Q: What does r²SCAN give for Sm3TlC (space group Pm-3m)?
A: The Drude plasma frequency is 0.93 eV, the RMS Fermi velocity is 2.21 ×10⁵ m/s and the interconnect figure of merit ρλ is 136 ×10⁻¹⁶ Ω m².

Q: What does r²SCAN give for Mg6RhSb2 (space group P-62m)?
A: The Drude plasma frequency is 4.18 eV, the RMS Fermi velocity is 6.46 ×10⁵ m/s, the interconnect figure of merit ρλ is 18.9 ×10⁻¹⁶ Ω m², the plasma frequency along the direction where it is lowest is 4.17 eV, the largest intraband plasma frequency is 4.18 eV and the electrical resistivity times electron mean free path (ρ·λ) for transport along the best axis is 18.3 ×10⁻¹⁶ Ω m².

Task: estimate the r²SCAN result for the Sc-Ni-In compound ScNiIn (space group Pmma).
Answer: Drude plasma frequency 3.12 eV, RMS Fermi velocity 2.93 ×10⁵ m/s, interconnect figure of merit ρλ 16.8 ×10⁻¹⁶ Ω m², plasma frequency along the direction where it is lowest 2.25 eV, largest intraband plasma frequency 4.34 eV and electrical resistivity times electron mean free path (ρ·λ) for transport along the best axis 9.18 ×10⁻¹⁶ Ω m²

Task: estimate the r²SCAN result for the Y-Pt-Cu compound Y₂Pt₃Cu (space group P6₃/mmc).
Answer: Drude plasma frequency 3.27 eV, RMS Fermi velocity 4.36 ×10⁵ m/s, interconnect figure of merit ρλ 21.7 ×10⁻¹⁶ Ω m², plasma frequency along the direction where it is lowest 2.74 eV, largest intraband plasma frequency 4.13 eV and electrical resistivity times electron mean free path (ρ·λ) for transport along the best axis 13.6 ×10⁻¹⁶ Ω m²

Task: estimate the r²SCAN result for the Yb-Rh-In compound YbRhIn₅ (space group P4/mmm).
Answer: Drude plasma frequency 4.53 eV, RMS Fermi velocity 6.93 ×10⁵ m/s, interconnect figure of merit ρλ 17.3 ×10⁻¹⁶ Ω m², plasma frequency along the direction where it is lowest 3.90 eV, largest intraband plasma frequency 4.81 eV and electrical resistivity times electron mean free path (ρ·λ) for transport along the best axis 15.5 ×10⁻¹⁶ Ω m²

Task: estimate the r²SCAN result for Rh2CuInB (space group P4/mmm).
Answer: Drude plasma frequency 4.66 eV, RMS Fermi velocity 6.91 ×10⁵ m/s, interconnect figure of merit ρλ 15.8 ×10⁻¹⁶ Ω m², plasma frequency along the direction where it is lowest 4.00 eV, largest intraband plasma frequency 5.77 eV and electrical resistivity times electron mean free path (ρ·λ) for transport along the best axis 10.4 ×10⁻¹⁶ Ω m²

Q: What does r²SCAN give for Mg2Ni3Zn (space group R-3m)?
A: The Drude plasma frequency is 4.46 eV, the RMS Fermi velocity is 3.74 ×10⁵ m/s, the interconnect figure of merit ρλ is 10.0 ×10⁻¹⁶ Ω m², the plasma frequency along the direction where it is lowest is 3.91 eV, the largest intraband plasma frequency is 5.41 eV and the electrical resistivity times electron mean free path (ρ·λ) for transport along the best axis is 7.32 ×10⁻¹⁶ Ω m².

Q: What does r²SCAN give for niobium manganese arsenide (NbMnAs) (space group Pnma)?
A: The Drude plasma frequency is 2.45 eV, the RMS Fermi velocity is 2.80 ×10⁵ m/s, the interconnect figure of merit ρλ is 24.5 ×10⁻¹⁶ Ω m², the plasma frequency along the direction where it is lowest is 2.24 eV, the largest intraband plasma frequency is 2.71 eV and the electrical resistivity times electron mean free path (ρ·λ) for transport along the best axis is 19.9 ×10⁻¹⁶ Ω m².

Task: estimate the r²SCAN result for HfIrCu (space group Cmcm).
Answer: Drude plasma frequency 4.17 eV, RMS Fermi velocity 4.27 ×10⁵ m/s, interconnect figure of merit ρλ 13.8 ×10⁻¹⁶ Ω m², plasma frequency along the direction where it is lowest 3.80 eV, largest intraband plasma frequency 4.56 eV and electrical resistivity times electron mean free path (ρ·λ) for transport along the best axis 12.3 ×10⁻¹⁶ Ω m²

Task: estimate the r²SCAN result for RbTe2O6 (space group Fd-3m).
Answer: Drude plasma frequency 1.45 eV, RMS Fermi velocity 6.06 ×10⁵ m/s and interconnect figure of merit ρλ 150 ×10⁻¹⁶ Ω m²

Task: estimate the r²SCAN result for the Sr-Pd-Al compound SrPdAl₆ (space group P4/mmm).
Answer: Drude plasma frequency 5.03 eV, RMS Fermi velocity 8.87 ×10⁵ m/s, interconnect figure of merit ρλ 17.7 ×10⁻¹⁶ Ω m², plasma frequency along the direction where it is lowest 4.00 eV, largest intraband plasma frequency 5.47 eV and electrical resistivity times electron mean free path (ρ·λ) for transport along the best axis 15.1 ×10⁻¹⁶ Ω m²

Task: estimate the r²SCAN result for the Ca-Mg-Al compound Ca₂MgAl (space group P4/mmm).
Answer: Drude plasma frequency 4.62 eV, RMS Fermi velocity 6.42 ×10⁵ m/s, interconnect figure of merit ρλ 16.4 ×10⁻¹⁶ Ω m², plasma frequency along the direction where it is lowest 4.44 eV, largest intraband plasma frequency 4.70 eV and electrical resistivity times electron mean free path (ρ·λ) for transport along the best axis 15.6 ×10⁻¹⁶ Ω m²

Task: estimate the r²SCAN result for the La-Y-Au compound LaYAu₄ (space group C2/m).
Answer: Drude plasma frequency 4.68 eV, RMS Fermi velocity 6.53 ×10⁵ m/s, interconnect figure of merit ρλ 15.4 ×10⁻¹⁶ Ω m², plasma frequency along the direction where it is lowest 4.41 eV, largest intraband plasma frequency 4.93 eV and electrical resistivity times electron mean free path (ρ·λ) for transport along the best axis 13.6 ×10⁻¹⁶ Ω m²

Task: estimate the r²SCAN result for the Sc-Mg-Ru compound Sc₃Mg₂Ru (space group Cmmm).
Answer: Drude plasma frequency 2.36 eV, RMS Fermi velocity 3.38 ×10⁵ m/s, interconnect figure of merit ρλ 32.8 ×10⁻¹⁶ Ω m², plasma frequency along the direction where it is lowest 2.04 eV, largest intraband plasma frequency 2.73 eV and electrical resistivity times electron mean free path (ρ·λ) for transport along the best axis 26.2 ×10⁻¹⁶ Ω m²

Task: estimate the r²SCAN result for the Ca-Cu-Ga compound Ca₂Cu₇Ga (space group P-4m2).
Answer: Drude plasma frequency 5.51 eV, RMS Fermi velocity 6.58 ×10⁵ m/s, interconnect figure of merit ρλ 11.7 ×10⁻¹⁶ Ω m², plasma frequency along the direction where it is lowest 4.84 eV, largest intraband plasma frequency 5.82 eV and electrical resistivity times electron mean free path (ρ·λ) for transport along the best axis 10.5 ×10⁻¹⁶ Ω m²

Task: estimate the r²SCAN result for the Sc-Co-Ni compound ScCoNi (space group Imma).
Answer: Drude plasma frequency 3.40 eV, RMS Fermi velocity 2.84 ×10⁵ m/s, interconnect figure of merit ρλ 14.1 ×10⁻¹⁶ Ω m², plasma frequency along the direction where it is lowest 3.23 eV, largest intraband plasma frequency 3.54 eV and electrical resistivity times electron mean free path (ρ·λ) for transport along the best axis 13.0 ×10⁻¹⁶ Ω m²

Task: estimate the r2SCAN+rVV10 result for Y₄Sb₃Se (space group Cmmm).
Answer: Drude plasma frequency 3.61 eV, RMS Fermi velocity 7.64 ×10⁵ m/s, interconnect figure of merit ρλ 28.9 ×10⁻¹⁶ Ω m², plasma frequency along the direction where it is lowest 3.59 eV, largest intraband plasma frequency 3.63 eV and electrical resistivity times electron mean free path (ρ·λ) for transport along the best axis 28.4 ×10⁻¹⁶ Ω m²

Q: What does r²SCAN give for YRuCu (space group Imma)?
A: The Drude plasma frequency is 4.25 eV, the RMS Fermi velocity is 4.60 ×10⁵ m/s, the interconnect figure of merit ρλ is 13.2 ×10⁻¹⁶ Ω m², the plasma frequency along the direction where it is lowest is 3.45 eV, the largest intraband plasma frequency is 5.43 eV and the electrical resistivity times electron mean free path (ρ·λ) for transport along the best axis is 8.05 ×10⁻¹⁶ Ω m².

Q: What does r²SCAN give for barium rhodium silicide (BaRhSi₃) (space group I4mm)?
A: The Drude plasma frequency is 4.02 eV, the RMS Fermi velocity is 5.97 ×10⁵ m/s, the interconnect figure of merit ρλ is 19.6 ×10⁻¹⁶ Ω m², the plasma frequency along the direction where it is lowest is 3.93 eV, the largest intraband plasma frequency is 4.19 eV and the electrical resistivity times electron mean free path (ρ·λ) for transport along the best axis is 18.5 ×10⁻¹⁶ Ω m².

Q: What does r²SCAN give for the Y-Co-Ni compound Y₃Co₈Ni (space group R-3m)?
A: The Drude plasma frequency is 3.22 eV, the RMS Fermi velocity is 2.73 ×10⁵ m/s, the interconnect figure of merit ρλ is 16.0 ×10⁻¹⁶ Ω m², the plasma frequency along the direction where it is lowest is 2.98 eV, the largest intraband plasma frequency is 3.63 eV and the electrical resistivity times electron mean free path (ρ·λ) for transport along the best axis is 13.4 ×10⁻¹⁶ Ω m².

Q: What does r²SCAN give for the Ca-Pd compound Ca₅Pd₃ (space group I4/mcm)?
A: The Drude plasma frequency is 2.44 eV, the RMS Fermi velocity is 3.42 ×10⁵ m/s, the interconnect figure of merit ρλ is 31.6 ×10⁻¹⁶ Ω m², the plasma frequency along the direction where it is lowest is 2.21 eV, the largest intraband plasma frequency is 2.85 eV and the electrical resistivity times electron mean free path (ρ·λ) for transport along the best axis is 24.3 ×10⁻¹⁶ Ω m².

Q: What does r²SCAN give for calcium manganese nickel arsenide (Ca₂MnNi₄As₃) (space group P-4m2)?
A: The Drude plasma frequency is 2.72 eV, the RMS Fermi velocity is 2.88 ×10⁵ m/s, the interconnect figure of merit ρλ is 20.3 ×10⁻¹⁶ Ω m², the plasma frequency along the direction where it is lowest is 2.55 eV, the largest intraband plasma frequency is 2.80 eV and the electrical resistivity times electron mean free path (ρ·λ) for transport along the best axis is 19.0 ×10⁻¹⁶ Ω m².

Task: estimate the r²SCAN result for the V-Mo-Ni compound VMoNi₆ (space group Pmm2).
Answer: Drude plasma frequency 3.10 eV, RMS Fermi velocity 2.33 ×10⁵ m/s, interconnect figure of merit ρλ 13.8 ×10⁻¹⁶ Ω m², plasma frequency along the direction where it is lowest 2.22 eV, largest intraband plasma frequency 4.06 eV and electrical resistivity times electron mean free path (ρ·λ) for transport along the best axis 8.27 ×10⁻¹⁶ Ω m²

Q: What does r²SCAN give for Ba3ZrIr2O9 (space group P63/mmc)?
A: The Drude plasma frequency is 0.27 eV, the RMS Fermi velocity is 1.07 ×10⁵ m/s, the interconnect figure of merit ρλ is 764 ×10⁻¹⁶ Ω m², the plasma frequency along the direction where it is lowest is 0.26 eV, the largest intraband plasma frequency is 0.30 eV and the electrical resistivity times electron mean free path (ρ·λ) for transport along the best axis is 718 ×10⁻¹⁶ Ω m².

Task: estimate the r²SCAN result for the La-Pd-In compound La₂PdIn (space group P4/mmm).
Answer: Drude plasma frequency 3.87 eV, RMS Fermi velocity 4.43 ×10⁵ m/s, interconnect figure of merit ρλ 16.2 ×10⁻¹⁶ Ω m², plasma frequency along the direction where it is lowest 3.41 eV, largest intraband plasma frequency 4.08 eV and electrical resistivity times electron mean free path (ρ·λ) for transport along the best axis 14.1 ×10⁻¹⁶ Ω m²

Task: estimate the r²SCAN result for the Y-Ga compound YGa₄ (space group P2₁/m).
Answer: Drude plasma frequency 4.23 eV, RMS Fermi velocity 7.54 ×10⁵ m/s, interconnect figure of merit ρλ 22.2 ×10⁻¹⁶ Ω m², plasma frequency along the direction where it is lowest 2.50 eV, largest intraband plasma frequency 5.06 eV and electrical resistivity times electron mean free path (ρ·λ) for transport along the best axis 15.9 ×10⁻¹⁶ Ω m²

Task: estimate the r²SCAN result for Eu₂Ir₂GeC (space group Immm).
Answer: Drude plasma frequency 3.28 eV, RMS Fermi velocity 3.97 ×10⁵ m/s, interconnect figure of merit ρλ 25.6 ×10⁻¹⁶ Ω m², plasma frequency along the direction where it is lowest 1.07 eV, largest intraband plasma frequency 4.15 eV and electrical resistivity times electron mean free path (ρ·λ) for transport along the best axis 18.5 ×10⁻¹⁶ Ω m²

Task: estimate the r²SCAN result for the Y-Cu-Ga compound YCu₆Ga₄ (space group P-6m2).
Answer: Drude plasma frequency 5.57 eV, RMS Fermi velocity 7.43 ×10⁵ m/s, interconnect figure of merit ρλ 12.8 ×10⁻¹⁶ Ω m², plasma frequency along the direction where it is lowest 5.20 eV, largest intraband plasma frequency 6.23 eV and electrical resistivity times electron mean free path (ρ·λ) for transport along the best axis 9.77 ×10⁻¹⁶ Ω m²

Task: estimate the r²SCAN result for Y3Co2Si7 (space group Amm2).
Answer: Drude plasma frequency 3.63 eV, RMS Fermi velocity 4.23 ×10⁵ m/s, interconnect figure of merit ρλ 16.7 ×10⁻¹⁶ Ω m², plasma frequency along the direction where it is lowest 2.06 eV, largest intraband plasma frequency 4.35 eV and electrical resistivity times electron mean free path (ρ·λ) for transport along the best axis 11.7 ×10⁻¹⁶ Ω m²

Q: What does r²SCAN give for the Cr-Ru-Ir compound CrRuIr₂ (space group P4/mmm)?
A: The Drude plasma frequency is 6.96 eV, the RMS Fermi velocity is 6.01 ×10⁵ m/s, the interconnect figure of merit ρλ is 6.53 ×10⁻¹⁶ Ω m², the plasma frequency along the direction where it is lowest is 6.88 eV, the largest intraband plasma frequency is 7.00 eV and the electrical resistivity times electron mean free path (ρ·λ) for transport along the best axis is 6.42 ×10⁻¹⁶ Ω m².

Task: estimate the r2SCAN+rVV10 result for the Ba-Pd-Cu compound Ba₂PdCu (space group R3m).
Answer: Drude plasma frequency 3.43 eV, RMS Fermi velocity 4.07 ×10⁵ m/s, interconnect figure of merit ρλ 18.5 ×10⁻¹⁶ Ω m², plasma frequency along the direction where it is lowest 3.12 eV, largest intraband plasma frequency 3.57 eV and electrical resistivity times electron mean free path (ρ·λ) for transport along the best axis 17.3 ×10⁻¹⁶ Ω m²

Task: estimate the r2SCAN+rVV10 result for ordered Sr₁.₅Ca₀.₅Sb (space group Immm).
Answer: Drude plasma frequency 0.57 eV, RMS Fermi velocity 1.38 ×10⁵ m/s, interconnect figure of merit ρλ 241 ×10⁻¹⁶ Ω m², plasma frequency along the direction where it is lowest 0.25 eV, largest intraband plasma frequency 0.70 eV and electrical resistivity times electron mean free path (ρ·λ) for transport along the best axis 166 ×10⁻¹⁶ Ω m²